DFT results

BiMgPd5 in P4/mmm
functional: r²SCAN
unit-cell volume: 122.1 Å³
number of atoms in the cell: 7

Al3CuNiPt3 in I4mm
functional: r²SCAN
unit-cell volume: 447.5 Å³
number of formula units Z: 4
volume per atom: 13.99 Å³

Ga10La2Ru in I4/mmm
functional: SOGGA
unit-cell volume (Z = 2): 488.8 Å³

CoCuNi in I4mm
functional: GGA-PBEsol
unit-cell volume: 64.24 Å³
number of atoms in the cell: 6

AgCuLi in Imm2
functional: HSE
unit-cell volume (6 atoms): 88.41 Å³

ErRbSnTe3 in P21/m
functional: r²SCAN+rVV10
unit-cell volume: 451.0 Å³
number of atoms in the cell: 12

BaTl2Te4 in Cccm
functional: GGA-PBEsol
unit-cell volume (28 atoms): 1040 Å³

ILaTe in Pnma
functional: r²SCAN+rVV10
unit-cell volume: 463.1 Å³
number of formula units Z: 4

MnV2Cl6 in C2/m
functional: r²SCAN+U+rVV10
unit-cell volume (18 atoms): 396.4 Å³

Co3Se4O10Cl2 in C2/m
functional: r²SCAN+U
unit-cell volume (Z = 2): 570.4 Å³

wolframite-type ScNbO4 in P2/c
functional: HSE
unit-cell volume: 138.7 Å³
number of atoms in the cell: 12

Al4CoNi2W in P4/mmm
functional: MS-B86bl
unit-cell volume: 102.7 Å³
number of atoms in the cell: 8
volume per atom: 12.83 Å³

Lu2O5Zr in Cmcm
functional: r²SCAN+D3(BJ)
unit-cell volume: 475.1 Å³
number of formula units Z: 4
volume per atom: 14.85 Å³

silver orthovanadate (Ag3VO4) in R3m
functional: r²SCAN+rVV10
unit-cell volume (hexagonal axes): 325.0 Å³
number of atoms in the cell: 24

FeTa2Te6 in C2/m
functional: r²SCAN+rVV10
unit-cell volume: 972.7 Å³
number of formula units Z: 4
volume per atom: 27.02 Å³

LuAP (LuAlO3) in R32
functional: LDA
unit-cell volume (hexagonal axes, Z = 6): 321.3 Å³
volume per atom: 10.71 Å³

HgMgTe2 in I-42d
functional: r²SCAN
unit-cell volume: 553.7 Å³
number of formula units Z: 4

O3SbTl in R-3
functional: PET-OMAD-S (machine-learned potential)
unit-cell volume (hexagonal axes): 538.5 Å³
number of formula units Z: 6
volume per atom: 17.95 Å³

Ag2AlSScTe3 in P1
functional: r²SCAN
unit-cell volume (Z = 1): 236.3 Å³
volume per atom: 29.54 Å³

Mg4O8SiSn in F-43m
functional: rMS-RPBEl
unit-cell volume: 602.6 Å³
number of formula units Z: 4
volume per atom: 10.76 Å³

Ba3O5SeTl2 in P4/mmm
functional: GGA-PBEsol
unit-cell volume: 216.6 Å³
number of atoms in the cell: 11

trigonal tellurium
functional: MACE-MPA-0+D3(BJ) (machine-learned potential)
remark: doubtful: it relaxed to a cell whose proportions differ from the given one's by over 8%
unit-cell volume (3 atoms): 92.56 Å³

rhombohedral potassium niobate
functional: r²SCAN
unit-cell volume (hexagonal axes, 15 atoms): 195.1 Å³

CdKNaSn in F-43m
functional: r²SCAN
unit-cell volume (16 atoms): 432.1 Å³